* SrOs4Sb12 (Im-3): PET-OMAD-S (machine-learned potential) unit cell volume 811.9 Å³, number of atoms in the cell 34
* Hf2O8TiZr (No. 21): DFT (PBEsol) unit cell volume 318.5 Å³, number of formula units Z 2, volume per atom 13.27 Å³
* O8Sn7Zn (No. 146): r2SCAN+rVV10 unit cell volume (hexagonal axes) 885.6 Å³, number of atoms in the cell 48, volume per atom 18.45 Å³
* MgNiP2O7 (C2): r2SCAN+U unit cell volume 233.0 Å³, number of atoms in the cell 22, volume per atom 10.59 Å³
* Ba2S8Sn3 (No. 12): r2SCAN meta-GGA unit cell volume (Z = 2) 723.3 Å³
* Na2CaCu3O6 (C2/m): r2SCAN meta-GGA unit cell volume 280.3 Å³, number of formula units Z 2
* AlPRu2 (No. 63): r2SCAN meta-GGA unit cell volume 215.2 Å³, number of formula units Z 4
* Ti2Se (P63/mmc): r2SCAN+SOC unit cell volume (6 atoms) 105.3 Å³, volume per atom 17.55 Å³
* BaGdGe2Zn2 (No. 194): r2SCAN meta-GGA unit cell volume 287.8 Å³, number of atoms in the cell 12
* CRu3Sc (No. 221): r2SCAN meta-GGA unit cell volume (Z = 1) 66.75 Å³
* Ge3C (R-3m): DFT (PBEsol) unit cell volume (hexagonal axes, 24 atoms) 412.3 Å³, volume per atom 17.18 Å³
* Bi2Cu2Sr (No. 11): r2SCAN+rVV10 unit cell volume (10 atoms) 240.2 Å³